Calculated properties

Compound  Symmetry  Functional  Result
Fe2O(BO3)  P21/c  r2SCAN+U  unit cell volume (28 atoms) 278.9 Å³
BrGd3O4  Cmcm  r²SCAN  unit cell volume 579.2 Å³; number of formula units Z 4
Ta3Ni2AlC  Fd-3m  r²SCAN  unit cell volume (112 atoms) 1502 Å³
PdTa$_8$  No. 139  HSE03  unit cell volume (18 atoms) 318.4 Å³; volume per atom 17.69 Å³
UV$_2$  No. 227  SevenNet-0 (machine-learned potential)  unit cell volume 398.1 Å³; number of formula units Z 8; volume per atom 16.59 Å³
AuGaMg$_4$  No. 123  r²SCAN  volume of the conventional unit cell 132.2 Å³; number of atoms in the cell 6
AlCd$_2$CuTe$_4$  No. 82  r²SCAN  volume of the conventional unit cell (Z = 2) 496.6 Å³
AuCuSi$_2$Sr  No. 119  WC  volume of the unit cell 183.6 Å³; number of formula units Z 2
CdMgSc$_2$  No. 123  PBEsol  volume of the conventional unit cell (4 atoms) 86.54 Å³; volume per atom 21.63 Å³
WMo2IrO8  P2/m  PET-MAD-S 1.6 (machine-learned potential)  cell volume V 131.8 Å³; number of formula units Z 1
Na$_6$OS$_8$Si$_3$  No. 14  PBEsol  unit-cell volume 1566 Å³; number of atoms in the cell 72
CsSe$_6$Ta$_3$  No. 189  PBE  unit-cell volume 297.5 Å³; number of formula units Z 1
F$_2$Na$_4$SrTe$_2$  No. 123  SevenNet-0+D3(BJ) (machine-learned potential)  cell volume (9 atoms) 279.7 Å³
AsLaSSr  No. 160  r2SCAN+rVV10  cell volume (hexagonal axes, Z = 3) 344.3 Å³
Ir$_4$MgY  No. 216  mBEEF  unit-cell volume 397.9 Å³; number of formula units Z 4
Cl$_2$Mn$_5$O$_{12}$Te$_4$  No. 14  r2SCAN+U+rVV10  cell volume V (Z = 2) 713.9 Å³